Formula  Symmetry  System  Functional  Computed band gap [eV]
orthorhombic CoNa₅H₈  Cmmm  -  HSE06  4.01
cubic Ir₄LaSr  F4̄3m  -  HISS  0.00
K3ThCl7  Cm  -  HSE06  6.00
CaC2N2Se2  C2/c  +3.6% uniaxial strain along [010]  r²SCAN0  5.04
monoclinic TiTa₂N₃  Cm  -  HSE06  0.00
orthorhombic CdBa₂S₃  Pnma  -  HSE06  3.05
orthorhombic La₂SrTe₄  Cmcm  -  HSE06  1.30
orthorhombic VCo₂O₅  Pnnm  -  r²SCAN+U  0.48
orthorhombic PbHf₃C  Cmcm  -  r²SCAN  0.00
tetragonal HgMgGe₂As₄  I4̄  +2.4% strain along [001], no Poisson relaxation  HSE06  0.53
TaMo2S5Se  P3m1  -  HSE06+D3(BJ)  0.00
cubic Ir₆La₄O₁₉  I23  -  HSE06  0.74
triclinic V₆O₇F₅  P1  -  HSE06  1.55
ScIrGa  P-6m2  -  HSE06  0.00
trigonal SnCoNiF₆  P312  -  HSE06  4.57
orthorhombic AlCuNi  Cmcm  +1.2% isotropic strain within the (010) plane  vdW-DF3-opt1  0.00
α-Bi₂SeO₅  -  +1.5% isotropic strain within the (001) plane  HSE06+D3(BJ)  4.15
Ca2AgO3  C2/m  -  GGA-PBEsol  0.00
trigonal VNbZrN₃  P3̄m1  -  r²SCAN+rVV10  0.00
IrZn2Al  I4/mmm  -  r²SCAN  0.00
orthorhombic ordered Sr₀.₂₅Ca₀.₇₅S  Cmmm  -  HSE06  3.40
hexagonal Sn₂Ca₆P  P6̄2m  -  r²SCAN  0.00
Mg3La2Cu  Pmm2  -  HSE03  0.00
L12 GaFe₃  -  +2% strain along [110], no Poisson relaxation  PBEsol+DMFT  0.00